formula; space group; theory; κ_lat (a axis, 300 K, HSE06 BTE) [W/m-K]; bb component of the lattice thermal conductivity tensor at 300 K (BTE with HSE06 force constants) [W/m-K]; BTE-predicted c-direction phonon thermal conductivity κph at 300 K in HSE06 [W/m-K]; phonon mean free path at which the normalized cumulative κL reaches 0.5 (BTE with HSE06, T = 300 K) [nm]; directionally averaged lattice thermal conductivity κL of the isotopically pure crystal at 300 K from the HSE06 phonon BTE [W/m-K]; fractional four-phonon scattering rate Γ4/Γ_tot of heat-carrying phonons at 300 K from the HSE06 Boltzmann transport equation (BTE) [%]
Ca3Ga2N4; C2/c, monoclinic; DFT-HSE06; 4.32; 4.21; 5.34; 37.3; 4.66; 10.8
LiO3Sb; Pnna, orthorhombic; DFT-HSE06; 3.33; 3.54; 4.27; 27.3; 3.74; 20.4
Be2GeN4Si; P2_1, monoclinic; DFT-HSE06; 71.47; 78.16; 69.28; 297.3; 83.13; 1.1